Simulation summary

## tetragonal diiron boride
phonons alone in PBEsol, with the spins held in order, at 300 K results
resistivity due to electron-phonon scattering at room temperature: 16.53 uOhm cm
electron MFP for e-ph scattering ℓe-ph(300 K): 6.5 nm
measured: resistivity = 38 μΩ cm (293 K)